DFT results

DFT-r2SCAN gives the (210) surface of Cd<sub>2</sub>PSb<sub>3</sub>Si<sub>2</sub> (C2) a γ<sub>surf</sub> of 0.6 J/m^2.
rev-vdW-DF2 predicts that the (100) surface of CdSbSe2I (C2/m) (13.5 Å film) (remark: doubtful: it includes the strain energy of another functional's geometry) has a γ<sub>surf</sub> of 0.3 J/m^2.
r2SCAN+rVV10 gives the (31-1) surface of C<sub>4</sub>PaTh<sub>3</sub> (C2/m) a γ<sub>surf</sub> of 1.2 J/m^2.
r2SCAN+rVV10 predicts that the (10-12) surface of SbSc<sub>4</sub>Te<sub>3</sub> (P6<sub>3</sub>/mmc) has a γ<sub>surf</sub> of 0.9 J/m^2.
DFT-r2SCAN predicts that the (21-30) surface of MnAl2Si (P63/mmc) has a γ<sub>surf</sub> of 1.5 J/m^2.
r2SCAN+U+rVV10 predicts that the (101) surface of CrReOF<sub>5</sub>·4H<sub>2</sub>O (P2<sub>1</sub>) has a γ<sub>surf</sub> of 0.6 J/m^2.
DFT-r2SCAN gives the (130) surface of CsCuHfSe<sub>3</sub> (Cmcm) a γ<sub>surf</sub> of 0.3 J/m^2.
DFT-r2SCAN predicts that the (001) surface of Ga<sub>10</sub>La<sub>2</sub>Zn (I4/mmm) (terminated by a half-occupied layer of Zn over 2 Ga) has a γ<sub>surf</sub> of 1.1 J/m^2.
r2SCAN+rVV10 gives the (010) surface of PrTe2Se (Cmcm) (ending in 2 Te over Pr) a γ<sub>surf</sub> of 0.2 J/m^2.
DFT-r2SCAN predicts that the (210) surface of Tb2InGe2 (P4/mbm) has a γ<sub>surf</sub> of 0.9 J/m^2.
DFT-r2SCAN predicts that the (001) surface of GdTiO3 (Pnma) (5.3 Å film) (remark: doubtful: it includes the strain energy of another functional's geometry) has a γ<sub>surf</sub> of 1.4 J/m^2.
DFT-HSE06 gives the (110) surface of Cu<sub>3</sub>ScY<sub>2</sub> (P4/mmm) (d<sub>slab</sub> = 9.5 Å) (remark: doubtful: it includes the strain energy of another functional's geometry) a γ<sub>surf</sub> of 1.2 J/m^2.
DFT-r2SCAN predicts that the (103) surface of C<sub>3</sub>HfNb<sub>2</sub> (Immm) has a γ<sub>surf</sub> of 1.7 J/m^2.
r2SCAN+rVV10 gives the (11-20) surface of Cu<sub>3</sub>In<sub>6</sub>SiTe<sub>13</sub>Tl (R3) (remark: may be polar) a γ<sub>surf</sub> of 0.4 J/m^2.
DFT-PBEsol gives the (100) surface of MoNbW<sub>4</sub> (C2/m) (d<sub>slab</sub> = 7.8 Å) a γ<sub>surf</sub> of 3.8 J/m^2.
r2SCAN+rVV10 gives the (101) surface of Ba<sub>3</sub>Bi<sub>5</sub> (Fdd2) a γ<sub>surf</sub> of 0.5 J/m^2.
DFT-r2SCAN gives the (105) surface of B<sub>2</sub>C<sub>2</sub>Y (I4/mcm) a γ<sub>surf</sub> of 1.9 J/m^2.
DFT-HSE06 gives the (100) surface of AlCu<sub>8</sub> (I4/mmm) (d<sub>slab</sub> = 7.6 Å) (remark: doubtful: it includes the strain energy of another functional's geometry) a γ<sub>surf</sub> of 1.5 J/m^2.
DFT-r2SCAN gives the (101) surface of O<sub>2</sub>SrZn (Pnma) a γ<sub>surf</sub> of 0.9 J/m^2.
DFT-r2SCAN predicts that the (21-31) surface of Ga<sub>2</sub>NiZr<sub>6</sub> (P-62m) has a γ<sub>surf</sub> of 1.9 J/m^2.
DFT-HSE06 predicts that the (010) surface of beta-GaNaO<sub>2</sub> (d<sub>slab</sub> = 3.6 Å) has a γ<sub>surf</sub> of 1.1 J/m^2.
DFT-HSE06 gives the (100) surface of Al<sub>4</sub>CoNiRu<sub>2</sub> (I4/mmm) (d<sub>slab</sub> = 8.3 Å) (remark: doubtful: it includes the strain energy of another functional's geometry) a γ<sub>surf</sub> of 2.3 J/m^2.
r2SCAN+rVV10 gives the (100) surface of AuCaGa<sub>2</sub>Pd (P4/nmm) (d<sub>slab</sub> = 4.2 Å) a γ<sub>surf</sub> of 1.1 J/m^2.
DFT (LDA) gives the (0001) surface of Ni<sub>2</sub>Te (P-3m1) (spin-restricted) a γ<sub>surf</sub> of 0.1 J/m^2.